BiAl2Sb (I-42d) by r2SCAN shifted to the HSE06 gap+SOC => RI (long-wavelength limit) 3.48, clamped-ion dielectric permittivity ε(∞) 12.1, real refractive index (589 nm) 4.40, birefringence Δn at long wavelengths 0.006, refractive-index anisotropy at 589 nm 0.049, direct-transition absorption onset at α = 1 × 10⁴ cm⁻¹ 1.05 eV
Rb2CeNpS6 (Fm-3m) by r2SCAN+rVV10 => CBM effective mass 4.30 m_e
4H-SiC covered by amorphous Nb0.7Ta0.3O2.14N0.24 by r2SCAN with hybrid band edges (remark: a learned potential made the glass) => valence-band edge of 4H-SiC above that of Nb0.7Ta0.3O2.14N0.24 1.557 eV
AsSeBr (P63mc) by HSE06+D3 => computed E_g 1.65 eV
C2/m NbSb2(001) on Pm-3m SrTiO3(100) by r2SCAN+rVV10 => shortest distance across the interface 2.09 angstrom, interfacial dipole energy -0.12 eV
Al5InP3Sb3 (P3m1) by HSE06 (remark: doubtful: it includes the strain energy of another functional's geometry) => formation enthalpy -0.35 eV atom⁻¹
Fe3Ge (Pm-3m), dilute Te solute by r2SCAN (remark: it replaces Ge) => enthalpy of solution at saturation 1.55 eV, ΔV on adding the solute 10.3 Å³ per solute atom
Sr2MgSb2 (Cmc21), -1.6% uniaxial strain along [001] by HSE06 => lattice parameter a 4.785 angstrom, b-axis length 17.94 angstrom, cell length c 7.903 angstrom, density 4.338 g/cm3, average nearest-neighbor distance 3.051 angstrom, shortest Sb–neighbor distance in the first coordination shell 2.841 angstrom